trigonal Mg₃Se₅TeZn₃ in #156 by GGA-PBEsol -> elastic stiffness c13 33.92 GPa, elastic stiffness c33 91.23 GPa, elastic stiffness c44 15.15 GPa, isotropic Poisson ratio (VRH) 0.338, polycrystalline P-wave velocity 4.243 km/s, S-wave velocity of the polycrystalline material 2.100 km/s
tetragonal Ba₂NaP₂Rb in #115 by GGA-PBEsol -> elastic stiffness c13 14.76 GPa, elastic stiffness c33 50.45 GPa, elastic stiffness c44 6.44 GPa, isotropic Poisson ratio (VRH) 0.330, polycrystalline P-wave velocity 3.392 km/s, S-wave velocity of the polycrystalline material 1.709 km/s
trigonal AsMn₄PSb₂ in #164 by r²SCAN -> elastic stiffness c13 66.53 GPa, elastic stiffness c33 97.97 GPa, elastic stiffness c44 48.58 GPa, max. atomic spin moment ms 4.068 Bohr magnetons, isotropic Poisson ratio (VRH) 0.315, polycrystalline P-wave velocity 4.389 km/s
gamma-molybdenum monocarbide in #187 by HSE -> elastic stiffness c13 180.4 GPa, elastic stiffness c33 963.3 GPa, elastic stiffness c44 295.7 GPa, isotropic Poisson ratio (VRH) 0.214, polycrystalline P-wave velocity 9.269 km/s, S-wave velocity of the polycrystalline material 5.591 km/s; vs experiment: MoC (phase not stated): Poisson's ratio 0.2038 (298 K, sample density 7.60 g/cm3, not fully dense)
trigonal Cr₂O₆Pb in #162 by GGA-PBEsol -> elastic stiffness c13 49.31 GPa, elastic stiffness c33 87.40 GPa, elastic stiffness c44 44.17 GPa, max. atomic spin moment ms 1.080 Bohr magnetons, isotropic Poisson ratio (VRH) 0.287, polycrystalline P-wave velocity 4.997 km/s
tetragonal CdMg₂O₄Zn in #111 by GGA-PBEsol -> elastic stiffness c13 110.9 GPa, elastic stiffness c33 138.9 GPa, elastic stiffness c44 56.64 GPa, isotropic Poisson ratio (VRH) 0.371, polycrystalline P-wave velocity 5.991 km/s, S-wave velocity of the polycrystalline material 2.714 km/s
ScInGaAlS6 in R3 by r²SCAN -> elastic stiffness c13 39.09 GPa, elastic stiffness c33 119.1 GPa, elastic stiffness c44 24.78 GPa, isotropic Poisson ratio (VRH) 0.308, polycrystalline P-wave velocity 5.538 km/s, S-wave velocity of the polycrystalline material 2.914 km/s
tetragonal GaHfIn₂ in #119 by GGA-PBEsol -> elastic stiffness c13 54.99 GPa, elastic stiffness c33 158.9 GPa, elastic stiffness c44 49.99 GPa, isotropic Poisson ratio (VRH) 0.276, polycrystalline P-wave velocity 4.002 km/s, S-wave velocity of the polycrystalline material 2.225 km/s
trigonal HgS₃Se₃Zn₅ in #156 by GGA-PBEsol -> elastic stiffness c13 43.26 GPa, elastic stiffness c33 124.0 GPa, elastic stiffness c44 23.81 GPa, isotropic Poisson ratio (VRH) 0.323, polycrystalline P-wave velocity 4.358 km/s, S-wave velocity of the polycrystalline material 2.230 km/s
hexagonal AsLaPt in #187 by GGA-PBEsol -> elastic stiffness c13 63.26 GPa, elastic stiffness c33 137.0 GPa, elastic stiffness c44 42.66 GPa, free-carrier plasma energy averaged over all directions 2.721 eV, in-plane Drude plasma frequency 2.834 eV, intraband plasma frequency ωp (E ∥ c) 2.479 eV
tetragonal CdSTe₄Zn₄ in #82 by GGA-PBEsol -> elastic stiffness c13 42.34 GPa, elastic stiffness c33 72.42 GPa, elastic stiffness c44 30.98 GPa, isotropic Poisson ratio (VRH) 0.307, polycrystalline P-wave velocity 3.835 km/s, S-wave velocity of the polycrystalline material 2.022 km/s
rhombohedral C₂LaTa in #166 by GGA-PBEsol -> elastic stiffness c13 125.9 GPa, elastic stiffness c33 421.0 GPa, elastic stiffness c44 127.4 GPa, free-carrier plasma energy averaged over all directions 2.928 eV, in-plane Drude plasma frequency 2.816 eV, intraband plasma frequency ωp (E ∥ c) 3.142 eV
tetragonal AlNiRh₂ in #123 by HSE -> elastic stiffness c13 190.9 GPa, elastic stiffness c33 302.9 GPa, elastic stiffness c44 158.7 GPa, isotropic Poisson ratio (VRH) 0.294, polycrystalline P-wave velocity 6.278 km/s, S-wave velocity of the polycrystalline material 3.393 km/s
PdBaAs in P-6m2, on the lattice of LiBaAs by LDA -> elastic stiffness c13 40.17 GPa, elastic stiffness c33 75.71 GPa, elastic stiffness c44 27.13 GPa, isotropic Poisson ratio (VRH) 0.309, polycrystalline P-wave velocity 3.697 km/s, S-wave velocity of the polycrystalline material 1.945 km/s
tetragonal CdKNaSe₂ in #119 by LDA -> elastic stiffness c13 17.15 GPa, elastic stiffness c33 56.47 GPa, elastic stiffness c44 3.44 GPa, isotropic Poisson ratio (VRH) 0.355
trigonal CoNi₄Pd in #156 by GGA-PBEsol -> elastic stiffness c13 129.1 GPa, elastic stiffness c33 400.8 GPa, elastic stiffness c44 84.12 GPa, max. atomic spin moment ms 1.751 Bohr magnetons, isotropic Poisson ratio (VRH) 0.303, polycrystalline P-wave velocity 6.030 km/s